Simulation summary

Calculations on La5CaS8 (space group I-4, no. 82) with r²SCAN yield a crystal density of 4.94 g cm⁻³, a ΔE vs. competing phases of 21 meV/atom, a cohesive energy of the solid of 5.72 eV atom⁻¹ and a density of states at the Fermi level of 0.53 per eV per atom.
With r²SCAN, we obtain for CuPdNb3 (space group I4mm, no. 107) an avg. Bader charge (Nb) of 0.42 e, an avg. Bader charge (Pd) of -0.86 e and an avg. Bader charge (Cu) of -0.39 e.
Calculations on ordered Mg0.5Zn0.5Te (space group I-42d, no. 122) (at 300 K) with r²SCAN+rVV10 yield a median mean free path (MFP) of heat-conducting phonons of 370 nm, a thermal-conductivity-weighted median phonon group velocity of 2.0 km s⁻¹ and a median heat-carrier lifetime of 170 ps.
With HSE06, we obtain for CdHg3Te4 (space group R3m) a computed smallest valence-to-conduction band gap at the same k-point of 0.185 eV.
With r²SCAN, we obtain for PtNiTi2 (space group P4mm, no. 99) a D(E) averaged from about 0.2 eV below to about 0.2 eV above EF of 1.169 states/eV per atom and an average Fermi velocity of 2.467 10⁵ m/s.
With r²SCAN, we obtain for TiPtZn (space group Cmcm) a ρ(300 K) of 53.7 μΩ·cm.
Calculations on Bi2LaLi3 (space group P-3m1, no. 164) with r²SCAN yield a crystal density of 6.50 g cm⁻³, a ΔE vs. competing phases of -28 meV/atom and a cohesive energy of the solid of 3.09 eV atom⁻¹.
With r²SCAN+rVV10, we obtain for AlBeZnAgTe4 (space group I-4, no. 82) a shear modulus of 24 GPa and an E of 62 GPa.